crystal & space group & functional & result \\
\hline
triclinic C$_6$Al$_2$Cl$_{10}$N$_2$S$_4$ & P-1, #2 & r2SCAN+D3(BJ) & volume of the unit cell (24 atoms) 524.3 Å³ \\
Hg2SeTe & P3m1 & DFT (PBE) & volume of the unit cell 136.9 Å³; number of formula units Z 1; volume per atom 34.23 Å³ \\
orthorhombic Ca$_3$HfP$_2$Se$_2$ & Cmmm, #65 & r2SCAN+rVV10 & volume of the unit cell (16 atoms) 369.4 Å³ \\
cubic Ga$_4$O & P-43m, #215 & rev-vdW-DF2 & volume of the unit cell (Z = 1) 89.09 Å³ \\
monoclinic Hg$_3$Se$_2$Br$_2$ & C2/m, #12 & vdW-DF2 & volume of the unit cell 1886 Å³; number of formula units Z 8 \\
cubic PdTe$_2$ (palladium ditelluride) & Pa-3, #205 & rVV10 & volume of the unit cell (12 atoms) 310.3 Å³; volume per atom 25.86 Å³ \\
cubic AcAs & Fm-3m, #225 & r2SCAN+rVV10 & volume of the unit cell 264.2 Å³; number of formula units Z 4 \\
SrCaBr2 & R-3m & optB86b-vdW & volume of the unit cell (hexagonal axes) 461.1 Å³; number of formula units Z 3 \\
CuAg & I41/amd & r2SCAN meta-GGA & volume of the unit cell (Z = 4) 115.5 Å³ \\
orthorhombic La$_3$BSe$_6$ & Cmc2$_1$, #36 & r2SCAN+rVV10 & volume of the unit cell 1109 Å³; number of atoms in the cell 40 \\
tetragonal Na$_2$BaSnTe$_4$ & I-42m, #121 & r2SCAN+rVV10 & volume of the unit cell 533.6 Å³; number of atoms in the cell 16 \\
monoclinic CaLaTa$_2$N$_4$ & P2/m, #10 & DFT (PBE) & volume of the unit cell (8 atoms) 103.4 Å³ \\
triclinic SrMgSn(PO$_4$)$_2$ & P-1, #2 & r2SCAN meta-GGA & volume of the unit cell 380.4 Å³; number of atoms in the cell 26 \\
HgBr2 & Cmc21 & r2SCAN+rVV10 & volume of the unit cell (12 atoms) 378.1 Å³ \\
monoclinic InBAl$_2$N$_4$ & Pm, #6 & PET-OMAD-S (machine-learned potential) & volume of the unit cell (8 atoms) 83.55 Å³ \\
AgCuIn2Te4 & I-42m & HSE06 hybrid DFT & volume of the unit cell (16 atoms) 516.4 Å³ \\